Formula; Symmetry; System; Theory; Remark; Result
Tl2AgCuSe4; I-4; -; r2SCAN+rVV10; -; "copper 3d band centre (filled states only, Fermi level at zero) -2.11 eV; 4p orbital population per Se atom (occupied states) 4.6; selenium 4p band centre (filled states only, Fermi level at zero) -3.18 eV"
cubic Hf3N4; I-43d; V_{Hf} center; r2SCAN with HSE06 band edges; -; "E(+2/−4) - E_VBM 0.32 eV; E_CBM - E(+2/−4) 1.63 eV"
TiIrRhIn; I-4m2; -0.5% isotropic strain within the (001) plane; DFT-HSE06; -; lowest zone-center optical phonon frequency (negative if imaginary) 141.8 cm-1
Ba2RhNbO6; P6_3/mmc; -; DFT-r2SCAN; -; "phonon free energy F_ph(50 K) 59 meV/atom; phonon free energy F_ph(100 K) 57 meV/atom; phonon free energy F_ph(200 K) 46 meV/atom; phonon free energy F_ph(298 K) 26 meV/atom; phonon free energy F_ph(600 K) -70 meV/atom; phonon free energy F_ph(1000 K) -255 meV/atom"
Sr2PCl; R-3m; same cell size and shape as Ba2PCl; GLLB-SC; -; calculated direct band gap 3.877 eV
Y2TeO6; P2_1/c; -; r2SCAN + spin-orbit coupling; -; "hole-band spin splitting 0.00 meV; spin-splitting coefficient α_VB 0.00 eV Å; magnitude of the conduction-band spin splitting 0.00 meV; coefficient α of the linear-in-k spin splitting in the conduction band 0.00 eV Å"
Ca3Np2PuN6; C2/m; -; DFT-r2SCAN; -; "5f orbital population per Pu atom (occupied states) 5.0; plutonium 5f band centre (filled states only, Fermi level at zero) -1.50 eV; 2p orbital population per N atom (occupied states) 4.1; nitrogen 2p band centre (filled states only, Fermi level at zero) -2.96 eV"
BaSnF4; R-3m; -; r2SCAN + spin-orbit coupling; -; "hole-band spin splitting 0.00 meV; spin-splitting coefficient α_VB 0.00 eV Å; magnitude of the conduction-band spin splitting 0.00 meV; coefficient α of the linear-in-k spin splitting in the conduction band 0.00 eV Å"
Y3Pd2Ga3Ge; P-62m; -; DFT-r2SCAN; -; "elastic constant C11 162 GPa; elastic constant C12 65.9 GPa; elastic constant C13 60.9 GPa; elastic constant C33 138 GPa; elastic constant C44 45.3 GPa"
Li4SeO5; C2/c; Cl_{O} center, 8f (0.18, 0.33, 0.66); DFT-HSE06; -; "E(+1/0) - E_VBM 3.17 eV; E_CBM - E(+1/0) 1.64 eV; E(0/−1) - E_VBM 3.61 eV; E_CBM - E(0/−1) 1.20 eV"
Sn3ZnO4; Amm2; isolated sheet, 1-layer slab; HSE06+D3; doubtful; E_vac − E_VBM 5.42 eV
Zn3SeS2; Cc; Li_{Zn} center, Wyckoff position 4a at (0.02, 0.24, 0.5), chemical potentials most favourable to the defect; r2SCAN with HSE06 band edges; -; energy of defect formation with the Fermi level at the gap centre -0.06 eV